{"formula": "tetragonal TaFeSn4", "sg": "P4/nbm", "xc": "r²SCAN with spin-orbit coupling in second variation", "orbital moment of the most magnetic atom in r2SCAN [μB]": 0.104}
{"formula": "tetragonal CoPt2Pd2", "sg": "I4mm", "xc": "HSE06", "calculated band gap [eV]": 0.00}
{"formula": "TmCdInCl6", "sg": "P-31c", "xc": "r²SCAN+rVV10", "formation energy [eV per atom]": -1.88}
{"formula": "wurtzite MgSe", "sg": "P63mc", "case": "at 300 K", "xc": "r²SCAN+rVV10", "median free path (heat carriers) [nm]": 81, "median speed (heat carriers) [km/s]": 2.2, "median lifetime (heat carriers) [ps]": 30}
{"formula": "cubic potassium hexafluorostannate (K2SnF6)", "sg": "Fm-3m", "xc": "PBEsol", "mean electron effective mass [electron masses]": 0.71}
{"formula": "triclinic SiPF7", "sg": "P1", "case": "(100) slab", "xc": "r²SCAN+rVV10", "surface energy [J/m²]": 0.10}
{"formula": "KNiPuSe3", "sg": "P21/m", "xc": "HSE06", "calculated band gap [eV]": 0.00}
{"formula": "sinkankasite MnAl(HPO4)2(OH)·6H2O", "xc": "r²SCAN+U+rVV10 shifted to the HSE06 gap", "onset of direct absorption at 1 per μm [eV]": 7.31, "calculated onset above band gap [eV]": 1.88, "onset of direct absorption at 10 per μm [eV]": 8.64, "direct absorption at 589 nm [per μm]": 0.00, "efficiency of an ideal solar cell 0.5 μm thick by direct absorption [%]": 0.0}
{"formula": "monoclinic Cs3Gd(PO4)2", "sg": "P21", "xc": "r²SCAN", "mean Bader charge (Cs) [e]": 0.89, "mean Bader charge (Gd) [e]": 2.24, "mean Bader charge (P) [e]": 3.85, "mean Bader charge (O) [e]": -1.58}
{"formula": "orthorhombic AgMg2InSe4", "sg": "Pmn21", "case": "temperature: 600, bands: hse06, carriers: electrons, doping: 19", "xc": "phonons at Γ and the response to a field (r²SCAN+rVV10)", "static permittivity, as AMSET was given it": 8.0, "polar phonon's effective energy [meV]": 31}
{"formula": "tetragonal BeCN2", "sg": "I-42d", "case": "N self-interstitial (N_i)", "xc": "r²SCAN with HSE06 band edges", "zero phonon line (electron capture at charge 0) [eV]": 3.81, "relaxation energy (electron capture at charge 0) [eV]": 1.35, "mean phonon energy (electron capture at charge 0) [meV]": 109, "lower bound on the Huang Rhys factor (electron capture at charge 0)": 12.3, "classical barrier to nonradiative capture (electron capture at charge 0) [eV]": 1.13, "emission peak if radiative (electron capture at charge 0) [eV]": 2.46}
{"formula": "monoclinic Sc2GeO5", "sg": "C2/c", "xc": "r²SCAN", "mean on site force constant (Sc) [N/m]": 265, "mean on site force constant (Ge) [N/m]": 571, "mean on site force constant (O) [N/m]": 243}
{"formula": "monoclinic KFe2Mo2O10H3", "sg": "C2/m", "xc": "r²SCAN+U", "mean Bader basin volume (K) [Å³]": 18.6, "mean Bader basin volume (Fe) [Å³]": 9.9, "mean Bader basin volume (Mo) [Å³]": 10.9, "mean Bader basin volume (O) [Å³]": 15.8, "mean Bader basin volume (H) [Å³]": 1.7}
{"formula": "CsCdNpS3", "sg": "Cmcm", "xc": "HSE06", "calculated band gap [eV]": 2.39}
{"formula": "orthorhombic Gd2TiO5", "sg": "Pnma", "case": "(101) slab, terminated by O over Ti, from the bulk band edges", "xc": "HSE06", "surface electron affinity [eV]": 1.98}
{"formula": "Mn4Te3Se", "sg": "P-6m2", "xc": "r²SCAN", "electrons per atom (filled shells, Se 4p)": 5.0, "band centre from the valence band top (filled shells, Se 4p) [eV]": -3.62}
{"formula": "rhombohedral YRhGe2", "sg": "R-3m", "xc": "r²SCAN", "formation energy [eV per atom]": -0.82}
{"formula": "orthorhombic diboron tetrachloride (B2Cl4)", "sg": "Pbca", "xc": "r²SCAN+rVV10", "mean Bader charge (B) [e]": 1.41, "mean Bader charge (Cl) [e]": -0.70}
{"formula": "Ba6Se3SCl2", "sg": "C2/m", "xc": "r²SCAN+rVV10", "states at the Fermi level per eV per atom of its element (Ba 5d)": 0.59, "states at the Fermi level per eV per atom of its element (Se 4p)": 0.032, "states at the Fermi level per eV per atom of its element (S 3p)": 0.034, "states at the Fermi level per eV per atom of its element (Cl 3p)": 0.024}
{"formula": "triclinic KGaSe3", "sg": "P1", "xc": "r²SCAN+rVV10", "mean Bader charge (K) [e]": 0.83, "mean Bader charge (Ga) [e]": 1.06, "mean Bader charge (Se) [e]": -0.63}
{"formula": "rhombohedral Mn3Fe2Co2", "sg": "R-3m", "case": "(0001) slab, 13.9 Å thick", "xc": "r²SCAN", "density of states within about 0.2 eV of the Fermi level [states/eV per atom]": 1.566}
{"formula": "Zr5Si3", "sg": "I4/mcm", "experiment": "Zr5Si3 (P63/mcm): density = 5.99 g/cm³", "xc": "r²SCAN", "density [g/cm³]": 5.90, "cohesive energy [eV/atom]": 6.13, "states at Fermi level [per eV per atom]": 0.491}
{"formula": "C6H14N4", "sg": "C2/c", "xc": "r²SCAN+rVV10", "elastic constant (C46) [GPa]": -4.2}
{"formula": "Ag2InAlO4", "sg": "P-3m1", "xc": "r²SCAN + spin-orbit coupling", "remark": "The undoped crystal's own electrons and holes change the coefficient by 10 μV/K or more up to 10¹⁸ per cm³ at 900 K, and the second set's often at heavier doping and lower temperature too. Those values hang on the gap, and on giving electrons and holes the same relaxation time. r2SCAN usually makes a gap too narrow. HSE06 gives these bands a gap of 2.03 eV", "undoped Seebeck coefficient (900 K) [μV/K]": -350}